First-principles data

Calculations on PdCo2Fe9 in P4/mmm with r2SCAN (remark: another spin order may be lower) yield a magnetic moment per formula unit of 29.11 μB.

With r²SCAN+rVV10, we obtain for ZrAgCsS3 in P2_1/m a total magnetic moment of 0.00 μB per formula unit.

With r2SCAN, we obtain for IrFe2W in I-4m2 a net magnetic moment of 4.35 μB/formula unit.

With HSE06+D3, we obtain for Ga4HgAs4S in Cm a magnetic moment of 0.00 μB/formula unit.

With r2SCAN, we obtain for Tl2Ta3O6(TeO3)F3 in P213 a total magnetic moment of 0.00 μB per formula unit.

With r²SCAN+rVV10, we obtain for PtMg2Ca in Cmcm a magnetic moment of 0.00 μB per formula unit.

Calculations on Nb6Mo5Pt in Immm with PBEsol yield a magnetic moment of 0.00 μB per formula unit.

Calculations on GeSe2 in P4_2/nmc with r²SCAN+rVV10 yield a total spin moment of 0.00 μB/formula unit.